First-principles data

Within HSE, monoclinic AmS$_2$Cl$_2$ (C2/m) is found to have a calculated band gap of 0.7 eV.